Calculated properties

Within PET-MAD-S 1.6 (machine-learned potential), MoIr3 (P63/mmc) (remark: without LO-TO splitting) is found to have a top optical phonon of 205 cm-1.
ScAg3As2O8 (C2/m) was studied in r2SCAN, where its energy of formation equals -1.48 eV/atom.
Within r2SCAN, Sc6RuZn3 (P21/m) is found to have a nearest neighbours (Sc–Ru) of 2.63 Å and a nearest neighbours (Sc–Zn) of 2.74 Å.
Within r2SCAN, LaPdAuAl2 (P4/nmm) is found to have a states at the Fermi level per eV per atom of its element (La 5d) of 1.19, a states at the Fermi level per eV per atom of its element (La 4f) of 0.10, a states at the Fermi level per eV per atom of its element (Pd 4d) of 0.22, a states at the Fermi level per eV per atom of its element (Au 5d) of 0.12 and a states at the Fermi level per eV per atom of its element (Al 3p) of 0.72.
Within r²SCAN+U, Ti2O2F3 (Cc) is found to have an elastic constant (C11) of 236 GPa, an elastic constant (C12) of 68.8 GPa, an elastic constant (C13) of 51.2 GPa, an elastic constant (C22) of 167 GPa, an elastic constant (C23) of 85.0 GPa and an elastic constant (C33) of 173 GPa.
ordered Ta0.3Nb0.7 (C2/m) was studied in HSE06 (remark: doubtful: it includes the strain energy of another functional's geometry), where its energy of formation equals 0.00 eV/atom.
K2TiH2F8 (P21/c) was studied in r2SCAN, where its nearest neighbours (H–F) equals 0.96 Å, its nearest neighbours (Ti–F) equals 1.85 Å and its nearest neighbours (K–F) equals 2.66 Å.
RbK2CuF6 (P21/c) was studied in r2SCAN, where its electron density of states mass equals 33 m_e, its effective density of conduction states at 300 K equals 4.8e+21 per cm³, its distance to the next conduction band of its spin equals 0.00 eV, its hole density of states mass equals 35 m_e, its effective density of valence states at 300 K equals 5.2e+21 per cm³ and its distance to the next valence band of its spin equals 0.00 eV.